Calculated properties

Crystal; Space group; Method; Result
ZrMoO5; C2/c, monoclinic; DFT (r2SCAN); "unit cell volume 462.3 Å³; number of atoms in the cell 28; volume per atom 16.51 Å³"
TlGaBi2; P-4m2; DFT (PBEsol); "unit cell volume 111.0 Å³; number of formula units Z 1"
FeCrTeO6; P42nm, tetragonal; DFT (r2SCAN); unit cell volume (18 atoms) 190.4 Å³
Zn2SnGeO6; R3, rhombohedral; rigid-ion Morse (force field); "unit-cell volume (hexagonal axes) 313.5 Å³; number of formula units Z 3"
SrAl2O4; Pnma; DFT (r2SCAN); "unit cell volume 284.2 Å³; number of atoms in the cell 28; volume per atom 10.15 Å³"
KCr3Ir2S8; C2/m, monoclinic; DFT (r2SCAN); "cell volume V 519.7 Å³; number of atoms in the cell 28"
RaAl4; I4/mmm; DFT (r2SCAN); "unit-cell volume 246.8 Å³; number of atoms in the cell 10"
Li4ClF3; Pm-3m, cubic; PET-OMAD-S (machine-learned potential); "cell volume 84.65 Å³; number of formula units Z 1"
CsSb; Pnma, orthorhombic; r²SCAN+rVV10; "conventional cell volume 363.5 Å³; number of formula units Z 4"
In3P2As; Immm; mBEEF; "unit cell volume 256.4 Å³; number of formula units Z 2"
CuPO3; Pnma; r²SCAN+rVV10; cell volume (20 atoms) 261.0 Å³
V2AuC; R3m, rhombohedral; hybrid DFT (HSE06); "cell volume V (hexagonal axes) 146.7 Å³; number of formula units Z 3"
LiOH; Ama2; DFT (r2SCAN); "cell volume V 92.05 Å³; number of formula units Z 4; volume per atom 7.671 Å³"
BaCuSn; C2/m; DFT (LDA); unit cell volume (12 atoms) 329.4 Å³
CaMgSn2O6; R3; vdW-DF-C09; "volume of the conventional unit cell (hexagonal axes, 30 atoms) 376.3 Å³; volume per atom 12.54 Å³"
V4PtZn; P4/mmm, tetragonal; hybrid DFT (HSE06); "cell volume 82.11 Å³; number of atoms in the cell 6"
SrPS4; P-1, triclinic; PET-MAD-S 1.6 (machine-learned potential); "unit cell volume (Z = 2) 304.6 Å³; volume per atom 25.38 Å³"
ordered AgAlSe1.5Te0.5; C2, monoclinic; DFT (r2SCAN); "volume of the unit cell 417.1 Å³; number of atoms in the cell 16"
Ni8CuAu3; P-6m2, hexagonal; MACE-MPA-0 (machine-learned potential); "volume of the unit cell 156.7 Å³; number of atoms in the cell 12"
MgZn2O3; Cmc21; DFT (PBE); "unit-cell volume 295.7 Å³; number of formula units Z 4"
MgSn2SSe2; P-3m1; DFT (PBE); "cell volume V (Z = 1) 148.7 Å³; volume per atom 24.79 Å³"
Cs3H(SH)2; C2/m, monoclinic; r²SCAN+rVV10; unit-cell volume (16 atoms) 424.6 Å³
MgGePAs; R3m, rhombohedral; DFT (PBEsol); unit cell volume (hexagonal axes, 12 atoms) 284.1 Å³
LiSbO3; C2/m, monoclinic; hybrid DFT (HSE06); cell volume (Z = 4) 237.4 Å³